compound; symmetry; system; theory; remark; result
glassy lanthanum-oxygen (40 at.% La and 60 at.% O); -; Sc_La; HSE06; "this method failed its lab check; a learned potential made the glass; the carrier often lies away from the defect"; standard deviation over sites of the transition level above valence band (0/-1) 0.19 eV
Tl2GdP2S7; C2/m; -; r2SCAN+rVV10; -; mean electron effective mass 1.30 m_e
LaMg4Rh2; P42/mnm; -; r2SCAN; -; bulk modulus 69 GPa
C10H23NOZn; P-1; -; r2SCAN+rVV10; -; "field gradient Vzz (N) -9.38 ×10²¹ V/m²; field gradient's asymmetry (N) 0.03; quadrupole coupling size (N) 4.64 MHz; highest NQR line (N) 3.51 MHz; field gradient Vzz (Zn) -13.3 ×10²¹ V/m²; field gradient's asymmetry (Zn) 0.22"
La3NTeSe; P21/m; -; r2SCAN+rVV10; -; "field gradient Vzz (N) -1.05 ×10²¹ V/m²; field gradient's asymmetry (N) 0.10; quadrupole coupling size (N) 0.518 MHz; highest NQR line (N) 0.402 MHz; field gradient Vzz (Te) 5.69 ×10²¹ V/m²; field gradient's asymmetry (Te) 0.23"
CaNi3(P2O7)2; P21/c; -; r2SCAN+U and HSE06; -; "electronic permittivity 2.95; ionic permittivity 4.64; refractive index 1.72; birefringence 0.024; reflectance below the gap 0.070; electronic polarisability 22.7 Å³ per formula unit"
Rb5CuO2Te; P4/mmm; -; r2SCAN+rVV10 shifted to the HSE06 gap; -; "refractive index at 589 nm (across c) 1.86; refractive index at 589 nm (along c) 1.92"
Cu3ScS3; R-3; at 300 K; r2SCAN; -; "lattice thermal conductivity within one 100 nm grain (a) 1.1 W/(m K); lattice thermal conductivity within one 100 nm grain (b) 1.1 W/(m K); lattice thermal conductivity within one 100 nm grain (c) 0.97 W/(m K)"
NaCaLaBr6; P3; -2.25% biaxial strain in the (11-20) plane; HSE06; -; calculated smallest direct gap 4.896 eV
LaMg3Ge2; C2/m; -; r2SCAN; -; "plasma frequency 2.86 eV; rms Fermi velocity 4.20 ×10⁵ m/s; resistivity times mean free path 27.8 ×10⁻¹⁶ Ω m²; lowest plasma frequency 2.43 eV; highest plasma frequency 3.29 eV; resistivity times mean free path along best axis 21.6 ×10⁻¹⁶ Ω m²"
Sc8Ru2Pd; Imm2; -; r2SCAN; -; "plasma frequency 1.82 eV; rms Fermi velocity 1.51 ×10⁵ m/s; resistivity times mean free path 24.7 ×10⁻¹⁶ Ω m²; lowest plasma frequency 1.23 eV; highest plasma frequency 2.58 eV; resistivity times mean free path along best axis 12.5 ×10⁻¹⁶ Ω m²"
CaLaFeWO6; P1; -; r2SCAN+U; -; "largest atomic moment 3.42 μB; magnetisation 0.00 T; lead of parallel spins over the best other order -30 meV per magnetic atom"